{"compound": "Cs2F5HfKO", "space_group": "I4mm", "method": "DFT-PBEsol", "average electron effective mass [m_e]": 0.47}